We ran DFT-r2SCAN on orthorhombic ScPtSi₂ in Pnma and found that its unit cell volume is 271.5 Å³ and its number of atoms in the cell is 16.
When monoclinic MgRu₃Sb₃ in Pm is calculated with r2SCAN+rVV10, the conventional cell volume (28 atoms) is 515.8 Å³.
When rhombohedral Si₂C₃ in R3m is calculated with GFN1-xTB (tight binding) (remark: doubtful: it relaxed to a cell whose proportions differ from the given one's by over 8%), the conventional cell volume (hexagonal axes, Z = 6) is 313.6 Å³.
When tetragonal La₂Au₄AgSn₃ in P4̄m2 is calculated with DFT-r2SCAN, the volume of the conventional unit cell is 238.6 Å³ and the number of formula units Z is 1.
When PdCo3 in P-6m2 is calculated with DFT-PBEsol, the unit-cell volume (Z = 1) is 46.40 Å³ and the volume per atom is 11.60 Å³.
When monoclinic InAl₄BP₆ in Cm is calculated with DFT-r2SCAN, the volume of the conventional unit cell (Z = 2) is 474.3 Å³.
When monoclinic In₈Te₃Se₃S₂ in Pm is calculated with DFT (LDA), the unit cell volume is 470.1 Å³ and the number of formula units Z is 1.
When tetragonal Ba₄SbTe₂Br in I4/mmm is calculated with DFT-PBEsol, the cell volume V is 657.0 Å³ and the number of atoms in the cell is 16.
We ran DFT-PBEsol on tetragonal SnGe in I4̄m2 and found that its cell volume is 90.33 Å³, its number of formula units Z is 2 and its volume per atom is 22.58 Å³.
When Cs2AlF5 in P4/mmm is calculated with SCAN, the volume of the unit cell is 164.5 Å³ and the number of formula units Z is 1.
We ran PET-OMat-S (machine-learned potential) on tetragonal Cs₃Au₂Br in P4/mmm and found that its conventional cell volume is 253.0 Å³ and its number of atoms in the cell is 6.
When monoclinic Ga₃Al₂N₃Sb₂ in Cm is calculated with PET-OMat-S (machine-learned potential), the unit cell volume (Z = 2) is 359.1 Å³ and the volume per atom is 17.95 Å³.
When orthorhombic BaCaSn in Pnma is calculated with DFT-HSE06, the volume of the conventional unit cell is 460.2 Å³, the number of formula units Z is 4 and the volume per atom is 38.35 Å³.
When cubic ordered Ga₀.₂₅Al₀.₇₅P in P4̄3m is calculated with DFT-r2SCAN, the unit cell volume (8 atoms) is 164.0 Å³ and the volume per atom is 20.50 Å³.
When rhombohedral ordered ZnS₀.₅Te₀.₅ in R3m is calculated with SevenNet-l3i5 (machine-learned potential), the volume of the unit cell (hexagonal axes, 12 atoms) is 299.5 Å³.
We ran rVV10 on 2H-MoTe2 in P63/mmc and found that its volume of the conventional unit cell (6 atoms) is 159.5 Å³ and its volume per atom is 26.58 Å³.